First-principles data

Formula  Symmetry  Theory  Result
CrVCl6  R-3  PBE  unit-cell volume (hexagonal axes) 516.5 Å³; number of atoms in the cell 24
Sr2Bi2O2Se3  C2/m  HSE06  cell volume V (Z = 2) 446.2 Å³; volume per atom 24.79 Å³
BaB2S4  Cc  PBEsol+D3  unit cell volume 562.9 Å³; number of atoms in the cell 28
Hf2S3Te  P3m1  rVV10  volume of the unit cell 148.2 Å³; number of formula units Z 1; volume per atom 24.71 Å³